Computed values

formula & space group & case & method & remark & result \\
\hline
Ag2 As1 Ba6 & P2$_1$/c & - & r2SCAN & - & ΔH$_f$ -0.42 eV atom⁻¹ \\
As2 Ni7 Zn1 & I4/mmm & - & r2SCAN & - & bulk modulus B$_0$ 178 GPa \\
KCoFe2Br8 & P1 & - & r2SCAN+U+rVV10 & - & opposite-spin valence band edge below the VBM 0.41 eV; spin splitting between the conduction band edges 1.11 eV \\
Br6 Cr1 Cu1 Tl2 & Fm$\bar{3}$m & - & r2SCAN+U+rVV10 & - & V$_{zz}$(Cr) 0.32 ×10²¹ V/m²; asymmetry parameter η of the Cr EFG tensor 0.00; magnitude of e²qQ/h at the Cr site 1.15 MHz; highest pure quadrupole resonance frequency of chromium 0.575 MHz; V$_{zz}$(Br) 31.1 ×10²¹ V/m²; asymmetry parameter η of the Br EFG tensor 0.00 \\
Ho2 Lu1 N3 & P$\bar{3}$m1 & - & r2SCAN shifted to the HSE06 gap & - & static index of refraction (electronic only) 3.03; optical dielectric constant 9.16; optical constant n at 589 nm 3.05; double refraction at long wavelengths 0.004; birefringence at 589 nm 0.002; direct absorption onset at α = 1 μm⁻¹ 1.43 eV \\
Ga1 La1 O1 S2 & Pbcm & vacant O site & r2SCAN with HSE06 band edges & further charges may be stable & (0/2-) charge transition level above the VBM 2.71 eV; (0/2-) charge transition level below the CBM 0.33 eV \\
Au1 Cu1 Fe1 Pt1 & I$\bar{4}$m2 & - & PBEsol & - & average volume per atom 13.8 Å³ per atom \\
ordered CdTe$_{0.25}$S$_{0.75}$ & R3m & - & HSE06 + spin-orbit coupling & - & intrinsic conductivity per unit relaxation time (σ/τ) at T = 300 K 0.00097 ×10¹⁸ per Ω m s; intrinsic conductivity per unit relaxation time (σ/τ) at T = 600 K 0.079 ×10¹⁸ per Ω m s; intrinsic conductivity per unit relaxation time (σ/τ) at T = 900 K 0.41 ×10¹⁸ per Ω m s \\